Crystal; Space group; Case; Theory; Result
Cr3Ti4(PO4)6; P-1; -; r²SCAN+U; "elastic constant C44 62.9 GPa; elastic constant C55 42.6 GPa; elastic constant C66 48.4 GPa; elastic constant C14 -11.2 GPa; elastic constant C15 -19.7 GPa; elastic constant C16 0.4 GPa"
SmCoSb2; P4/nmm, tetragonal; -; GGA-PBEsol; room-temperature resistivity 39.0 μΩ cm
Rh5Pt4; I4/mmm, tetragonal; +1.5% [110] uniaxial strain; GGA-PBEsol; V/N 14.2 Å3/atom
Ca2Ni3CuGa4; P-4m2, tetragonal; -; r²SCAN; "shear modulus G 21.5 GPa; modulus of elasticity 60.1 GPa; transverse contraction ratio 0.39; calculated density 5.96 g/cc; B 93.9 GPa; universal anisotropy index (5G_V/G_R + K_V/K_R − 6) 1.7"
KHg2InF8; P-1, triclinic; -; r²SCAN+SOC; "spin-orbit-induced spin splitting in the valence band 0.00 meV; k-linear spin-splitting coefficient of the valence band 0.00 eV Å; conduction-band spin splitting 0.00 meV; spin-splitting coefficient α_CB 0.00 eV Å"
Y2RhIn8; P4/mmm, tetragonal; -; r²SCAN; density of states at the Fermi level 0.36 per eV per atom
La3AuS6; P-1, triclinic; -; r²SCAN+rVV10 shifted to the HSE06 gap; "static refractive index n(0) 2.70; clamped-ion dielectric permittivity ε(∞) 7.31; real part of the complex refractive index at 589 nm 3.28; long-wavelength birefringence 0.459; optical birefringence at 589 nm 0.993; direct absorption onset at α = 1 μm⁻¹ 1.92 eV"
Ni2AgIn; P-3m1, trigonal; (10-10) face, 10.2 Å thick; HSE; calculated band gap 0.00 eV
Cr3Al; Pm-3n, cubic; (100) face, terminated by half a layer of Cr, with Cr2Al beneath; r²SCAN; workfunction 4.26 eV
Ga2Te3; Cc, monoclinic; H_i, under the most favorable growth conditions for the defect; r²SCAN+rVV10 with HSE06 band edges; "defect formation energy at the valence band maximum (q = +1) 0.84 eV; defect formation energy at the valence band maximum (q = -1) 2.23 eV"
Cd2Cu3Ga; P6_3/mmc, hexagonal; -; SevenNet-l3i5 (machine-learned potential); "C44 18.85 GPa; largest normal-mode wavenumber at the simulation cell's Brillouin-zone center 260.8 cm^-1; isotropic Poisson ratio (VRH) 0.402; polycrystalline longitudinal sound velocity 3.941 km/s; aggregate shear-wave velocity V_S 1.594 km/s; elastic Debye temperature θ_D 216.2 K"
DyFe6Ge6; Cmcm, orthorhombic; -; r²SCAN; "nearest-neighbour bond length d(Fe–Ge) 2.48 Å; NN Ge–Ge separation 2.51 Å; nearest-neighbour bond length d(Dy–Ge) 2.83 Å"